Calculated properties

rhombohedral scandium indium hafnium sulfide (ScInHfS5) (R3m) by r2SCAN+rVV10 -> unit cell volume (hexagonal axes, Z = 3) 552.2 Å³
CaAl2Si2-type BaMg2As2 by DFT-PBEsol -> cell volume V (Z = 1) 132.1 Å³
monoclinic intermetallic SrHg2InBi (C2/m) by BEEF-vdW -> unit cell volume 643.0 Å³, number of atoms in the cell 20
Ti2SnC MAX phase by r2SCAN+rVV10 -> cell volume V (8 atoms) 118.1 Å³
MgZn3Te4 (I-42m) by r2SCAN+rVV10 -> volume of the conventional unit cell 470.4 Å³, number of atoms in the cell 16
hexagonal copper sulfide (CuS) (P63mc) by r2SCAN+D3(BJ) -> cell volume 67.51 Å³, number of formula units Z 2
monoclinic ordered Al0.5In0.5P0.5As0.25Sb0.25 (Pm) by DFT-PBEsol -> conventional cell volume (8 atoms) 204.2 Å³, volume per atom 25.53 Å³
rhombohedral nickel cobalt oxide (NiCoO2) (R-3m) by MACE-MPA-0 (machine-learned potential) -> unit cell volume (hexagonal axes) 125.7 Å³, number of atoms in the cell 12
monoclinic CsHgBrCl2 (P21/m) by DFT-PBEsol -> cell volume (10 atoms) 363.6 Å³
hexagonal intermetallic La3Mg4Cu2 (P-62m) by DFT-PBE -> unit cell volume (Z = 1) 231.8 Å³, volume per atom 25.76 Å³
K6ZnBi5 (Pmmn) by r2SCAN+rVV10 -> cell volume V 955.9 Å³, number of atoms in the cell 24
monoclinic intermetallic PtPd5 (C2/m) by DFT (r2SCAN) -> conventional cell volume (12 atoms) 180.2 Å³
trigonal CuMoTe2Cl (P-3m1) by r2SCAN+rVV10 -> unit-cell volume 230.1 Å³, number of formula units Z 2, volume per atom 23.01 Å³
tetragonal magnesium mercury zinc oxide (Mg24HgZn7O32) (P4/mmm) by DFT (r2SCAN) -> unit-cell volume (64 atoms) 613.1 Å³
triclinic ordered Sr0.5Ca0.5Sn2O5 (P1) by hybrid DFT (HSE06) -> volume of the conventional unit cell 215.7 Å³, number of atoms in the cell 16, volume per atom 13.48 Å³
Rb2CaPbO4 (P2/m) by optB88-vdW -> conventional cell volume 138.6 Å³, number of formula units Z 1
LiLa(CO3)2 (C2/c) by r2SCAN+rVV10 -> cell volume V 447.2 Å³, number of atoms in the cell 40
hexagonal zirconium tungsten telluride (Zr6WTe2) (P-62m) by DFT (r2SCAN) -> cell volume V 198.9 Å³, number of formula units Z 1
orthorhombic intermetallic Cr2Co2Ni3Pt (Fmmm) by PET-OMat-S (machine-learned potential) -> unit cell volume 375.9 Å³, number of formula units Z 4, volume per atom 11.75 Å³
rhombohedral magnesium tin fluoride (MgSnF6) (R-3) by DFT (r2SCAN) -> unit-cell volume (hexagonal axes) 321.8 Å³, number of atoms in the cell 24, volume per atom 13.41 Å³
tetragonal intermetallic Nb2WAl (P4/mmm) by optB88-vdW -> volume of the unit cell 68.64 Å³, number of atoms in the cell 4
orthorhombic magnesium nickel hydride (MgNi2H3) (Cmce) by DFT (r2SCAN) -> volume of the conventional unit cell 181.4 Å³, number of atoms in the cell 24, volume per atom 7.560 Å³
wurtzite SiGe (P63mc) by SevenNet-l3i5 (machine-learned potential) -> unit-cell volume 87.68 Å³, number of atoms in the cell 4, volume per atom 21.92 Å³
orthorhombic iridium germanide (IrGe) (Pnma) by PET-OMat-S (machine-learned potential) -> unit-cell volume (8 atoms) 128.1 Å³, volume per atom 16.01 Å³